First-principles data

DFT-PBEsol predicts that CaLaPt4 in F-43m has a density of states within about 0.2 eV of the Fermi energy of 0.740 states/eV per atom, a Hill-averaged shear modulus G$_{H}$ of 67.26 GPa, a Young's modulus (Voigt–Reuss–Hill average) of 176.8 GPa, a C$_{11}$ of 226.2 GPa, a C$_{12}$ of 125.2 GPa and a C$_{44}$ of 81.49 GPa.
PBEsol+DMFT predicts that Fe5Al2 in R-3m has a maximum dynamically screened moment of a d shell in the paramagnetic state of 2.208 μB and an instantaneous d-shell moment (maximum over sites) of 2.538 μB.
a dielectric-dependent hybrid + spin-orbit coupling gives Ba0.5Pb0.5SnO3/PbZrO3 on PbZrO3(001) a hole barrier from Ba$_{0.5}$Pb$_{0.5}$SnO$_{3}$ into PbZrO$_{3}$ of -0.916 eV, a computed energy gap of Ba$_{0.5}$Pb$_{0.5}$SnO$_{3}$ of 2.950 eV and a computed energy gap of PbZrO$_{3}$ of 3.495 eV.
r²SCAN+U gives a monoclinic FeBF$_{5}$(001) slab in C2/c (outermost layer a half-occupied layer of Fe, subsurface F) an energy separation of unfilled surface states below the conduction-band bottom of 0.63 eV and an average surface stress (f$_{xx}$ + f$_{yy}$)/2 (positive in tension) of 0.3 N/m.